First-principles data

Crystal	Symmetry	Method	Result	measured
Mg2FeF6	P42/mnm	r2SCAN+U shifted to the HSE06 gap	ordinary-ray index of refraction at a wavelength of 589 nm 1.44; refractive index at 589 nm for light polarized along c 1.45	-
GeVO5P	P-1	r2SCAN+U shifted to the HSE06 gap	refractive index at 589 nm for light polarized at 11° to b 1.86; RI at 589 nm (34° from the c axis) 1.95; 589 nm refractive index along an indicatrix axis inclined at 10° to a 1.98	-
Cu2FeSiSe4	I-42m	r2SCAN shifted to the HSE06 gap	ordinary-ray index of refraction at a wavelength of 589 nm 3.08; refractive index at 589 nm for light polarized along c 3.17	-
Co2Fe3SbP6O24	P1	r2SCAN+U shifted to the HSE06 gap	589 nm refractive index along an indicatrix axis inclined at 58° to a 1.79; refractive index at 589 nm for light polarized at 55° to b 1.80; RI at 589 nm (35° from the c axis) 1.80	-
TbBa4SbO8	Cmmm	r2SCAN shifted to the HSE06 gap	real part of the refractive index for E ∥ a at 589 nm 1.93; refractive index for 589 nm light polarised parallel to the b-axis 1.97; refractive index at 589 nm for light polarized along c 1.93	-
Li2Ag4P6O18·2H2O	P-1	r2SCAN shifted to the HSE06 gap	RI at 589 nm (47° from the c axis) 1.63; refractive index at 589 nm for light polarized at 4° to b 1.65; 589 nm refractive index along an indicatrix axis inclined at 36° to a 1.67	-
Li2SbAsS4	Imma	r2SCAN shifted to the HSE06 gap	real part of the refractive index for E ∥ a at 589 nm 4.34; refractive index for 589 nm light polarised parallel to the b-axis 4.24; refractive index at 589 nm for light polarized along c 4.29	-
ordered In0.25Ga0.25Al0.5Cl2	P-3m1	r2SCAN+rVV10 shifted to the HSE06 gap	ordinary-ray index of refraction at a wavelength of 589 nm 1.71; refractive index at 589 nm for light polarized along c 1.77	-
YTbRb2S4	P2/m	r2SCAN+rVV10 shifted to the HSE06 gap	refractive index at 589 nm normal to the ab plane 2.17; real part of the refractive index for E ∥ a at 589 nm 2.28; refractive index for 589 nm light polarised parallel to the b-axis 2.28	-
Rb2Hf3OF12	R-3m	r2SCAN shifted to the HSE06 gap	ordinary-ray index of refraction at a wavelength of 589 nm 1.57; refractive index at 589 nm for light polarized along c 1.58	-
Cs3AgSe2	R-3c	r2SCAN+rVV10 shifted to the HSE06 gap	ordinary-ray index of refraction at a wavelength of 589 nm 1.97; refractive index at 589 nm for light polarized along c 2.20	-
LiH6I	Immm	r2SCAN+rVV10 shifted to the HSE06 gap	real part of the refractive index for E ∥ a at 589 nm 1.54; refractive index for 589 nm light polarised parallel to the b-axis 1.70; refractive index at 589 nm for light polarized along c 1.54	-
alpha-Fe2O3	R-3c	r2SCAN+U shifted to the HSE06 gap	ordinary-ray index of refraction at a wavelength of 589 nm 2.56; refractive index at 589 nm for light polarized along c 2.40	refractive index 3.042 (hematite, single crystal, in the basal plane), refractive index 2.94 (hematite, at 589 nm, along c)
K2SnF6·H2O	Fddd	r2SCAN shifted to the HSE06 gap	real part of the refractive index for E ∥ a at 589 nm 1.39; refractive index for 589 nm light polarised parallel to the b-axis 1.41; refractive index at 589 nm for light polarized along c 1.40	-
TaInO4	Pbcn	r2SCAN shifted to the HSE06 gap	real part of the refractive index for E ∥ a at 589 nm 2.18; refractive index for 589 nm light polarised parallel to the b-axis 2.17; refractive index at 589 nm for light polarized along c 2.16	-
C4H6AgN3O3S	P-1	r2SCAN+rVV10 shifted to the HSE06 gap	589 nm refractive index along an indicatrix axis inclined at 54° to a 1.60; RI at 589 nm (16° from the c axis) 1.91; refractive index at 589 nm for light polarized at 23° to b 1.94	-